First-principles data

Within DFT-r2SCAN, ZrCoP [P6̄2m] is found to have a magnetic moment of 0.00 μB/atom.
Within r²SCAN with HSE06 band edges, O vacancy in corundum-type In2O3 [R-3c] (remark: further charges may be stable) is found to have a zero phonon line (hole capture at charge +1) of 2.46 eV, a relaxation energy (hole capture at charge +1) of 0.81 eV, a mean phonon energy (hole capture at charge +1) of 37 meV, a lower bound on the Huang Rhys factor (hole capture at charge +1) of 21.9, a classical barrier to nonradiative capture (hole capture at charge +1) of 0.84 eV and an emission peak if radiative (hole capture at charge +1) of 1.65 eV.
Within DFT-r2SCAN, ErNiGe₂ [Immm] is found to have a reflectance (450 nm) of 46 %, a reflectance (550 nm) of 51 %, a reflectance (633 nm) of 50 % and a reflectance (650 nm) of 50 %.
ordered Ba₀.₅Sr₀.₅Ga₂O₄ [P3̄1m] was studied in DFT-r2SCAN, where its nearest neighbours (Ga–O) equals 1.83 Å, its nearest neighbours (Sr–O) equals 2.52 Å and its nearest neighbours (Ba–O) equals 3.01 Å.
ordered CaZr₀.₂₅Ti₀.₇₅GeO₅ [P1̄] was studied in DFT-r2SCAN, where its elastic constant (C45) equals -1.5 GPa, its elastic constant (C46) equals -13.0 GPa and its elastic constant (C56) equals 14.6 GPa.
K₂CuVS₄ [Fddd] (temperature: 300 K) was studied in r²SCAN+rVV10, where its median speed (heat carriers along the worst direction) equals 1.4 km/s and its median lifetime (heat carriers along the worst direction) equals 9.8 ps.
SrSi(AsO₄)₂ [C2/m] was studied in DFT-r2SCAN, where its hole mass (along b) equals 1.1 m_e, its hole mass (at 14° from [10−1]) equals 2.0 m_e and its hole mass (at 10° from [101]) equals 29 m_e.
Within HSE12, Ti₆N [Cmmm] (remark: without LO-TO splitting) is found to have a highest zone-center phonon of 712 cm-1.
ZnBeTe₂ [P4̄m2] (temperature: 300) was studied in Boltzmann equation in the hybrid HSE06, where its mean lattice thermal conductivity in HSE06 at 300 K equals 20.4 W/(m K), its lattice thermal conductivity in its worst direction at 300 K by the Boltzmann equation in HSE06 equals 18.01 W/(m K), its ratio of the best direction's lattice thermal conductivity to the worst's at 300 K by the Boltzmann equation in HSE06 equals 1.20, its mean width of the phonons, as a share of their frequency, at 300 K by the Boltzmann equation in HSE06 equals 0.50 % and its share of the lattice thermal conductivity that is tunnelling between modes at 300 K by the Boltzmann equation in HSE06 equals 0.20 %.
Within DFT-r2SCAN, hexagonal close-packed zirconium (temperature: 600 K) (remark: metallic, and in good metals electrons carry most of the heat; by r2SCAN, their part is 17 W/(m K) at 300 K; the lattice part leaves out scattering by electrons, so may be too high) is found to have a lattice thermal conductivity (a) of 6.2 W/(m K), a lattice thermal conductivity (b) of 6.2 W/(m K) and a lattice thermal conductivity (c) of 5.7 W/(m K).
Within r²SCAN with spin–orbit coupling, Ba₃SbBO₃ [P6₃/mmc] is found to have a valence spin splitting of 0.00 meV, a valence spin splitting coefficient α of 0.00 eV Å, a conduction spin splitting of 0.00 meV and a conduction spin splitting coefficient α of 0.00 eV Å.
Holes in Ca5Te4S [Immm] was studied in HSE06 with spin–orbit coupling, where its highest power factor over relaxation time (with a coefficient of at least 100 microvolt per K, 300 K) equals 2.6 ×10¹⁰ W/(m K² s) and its highest power factor over relaxation time (with a coefficient of at least 100 microvolt per K, 600 K) equals 8.9 ×10¹⁰ W/(m K² s).
Within DFT-r2SCAN, a disordered solid solution of Lu₁.₈In₀.₂Si₂O₇ [C2/m] is found to have a mean nearest neighbour distances (Lu–O) of 2.22 Å and a mean nearest neighbour distances (In–O) of 2.19 Å.
Within DFT-r2SCAN, WRhIr₂ [Ama2] is found to have a resistivity times mean free path along worst axis of 12.4 ×10⁻¹⁶ Ω m².
Within r²SCAN+rVV10, Li₃At₂Cl [Imm2] is found to have a distance to the next valence band of 0.40 eV.
BaMgCu₂ [R3̄m] was studied in DFT-r2SCAN, where its interband ε2 (3 eV) equals 6.4 and its interband ε2 (5 eV) equals 2.8.
Within DFT-r2SCAN, YAgAu [I4mm] is found to have a unscreened plasma energy of free electrons of 4.66 eV, a least unscreened plasma energy over polarisations of 4.60 eV, a lowest plasmon of 10.81 eV, a sunlight absorbed by an opaque piece of 48 %, a daylight through a 10 nm film of 25 % and a width of hyperbolic range of 0.00 eV.
Within DFT-r2SCAN, Ca2B2O5 [P212121] (remark: signs depend on the cell's orientation) is found to have an electrons' part of the Pockels coefficient (r52) of -0.04 pm/V, an electrons' part of the Pockels coefficient (r63) of -0.04 pm/V and an electrons' part of the Pockels coefficient (r41) of -0.04 pm/V.
MnRh3S4 [P-43m] was studied in DFT-r2SCAN (remark: elastically unstable), where its elastic constant (C11) equals 96.7 GPa, its elastic constant (C12) equals 34.8 GPa and its elastic constant (C44) equals -5.1 GPa.
Within DFT-r2SCAN, V₂SiO₅ [I4₁/amd] is found to have a lowest optical phonon at the zone centre (negative if imaginary) of 91.15 cm⁻¹.
SrCaCuGe3 [Fmmm] was studied in DFT-r2SCAN, where its plasma frequency equals 1.83 eV, its rms Fermi velocity equals 4.73 ×10⁵ m/s, its resistivity times mean free path equals 71.1 ×10⁻¹⁶ Ω m², its lowest plasma frequency equals 1.46 eV, its highest plasma frequency equals 2.20 eV and its resistivity times mean free path along best axis equals 50.5 ×10⁻¹⁶ Ω m².
CaSbO₂I [Cmcm] was studied in DFT-r2SCAN, where its mean Bader charge (Ca) equals 1.61 e, its mean Bader charge (Sb) equals 1.87 e, its mean Bader charge (O) equals -1.36 e and its mean Bader charge (I) equals -0.75 e.
Within r²SCAN+rVV10, Ca₂Ag₂US₆ [C2/m] is found to have an energy above hull of 63 meV/atom, a cohesive energy of 4.58 eV/atom, a density of 4.63 g/cm³ and a formation energy with spin-orbit coupling of -1.396 eV/atom.
BaYCuS₃ [Cmcm] was studied in r²SCAN shifted to the HSE06 gap, where its refractive index at long wavelengths equals 2.40, its electronic permittivity equals 5.77, its refractive index at 589 nm equals 2.54, its birefringence at long wavelengths equals 0.074, its birefringence at 589 nm equals 0.084 and its onset of direct absorption at 1 per μm equals 2.75 eV.
Within DFT-r2SCAN, PdCu₃Au [C2/c] is found to have a formation energy of -0.10 eV/atom.
Within r²SCAN+U, Na3Fe(SO4)3 [R-3] is found to have a magnetic moment of 0.00 μB/atom.
Within r²SCAN+rVV10 shifted to the HSE06 gap, Au2InAsSe4 [P1] is found to have a refractive index at 589 nm (at 53° from b) of 3.75, a refractive index at 589 nm (at 3° from a) of 4.63 and a refractive index at 589 nm (at 14° from c) of 4.70.
Sr₆SnSi₂ [Immm] was studied in DFT-r2SCAN, where its energy above hull equals 72 meV/atom, its cohesive energy equals 3.08 eV/atom, its density equals 3.60 g/cm³ and its formation energy with spin-orbit coupling equals -0.488 eV/atom.
Rb2LiGdBr6 [Fm-3m] was studied in r²SCAN+rVV10, where its calculated band gap equals 3.46 eV.
Within r²SCAN+rVV10, PtOF₂ [Cmmm] is found to have a density of 6.94 g/cm³, an energy above competing phases of 287 meV/atom, a cohesive energy of 3.56 eV/atom and a states at Fermi level of 0.70 per eV per atom.
BaBiSe₂F [P4/nmm] was studied in r²SCAN+rVV10 (remark: has imaginary modes; without LO-TO splitting), where its highest zone-center phonon equals 303 cm-1.
Cu2AlGaI8 [C2] was studied in DFT-PBEsol, where its volume equals 35.5 Å³/atom.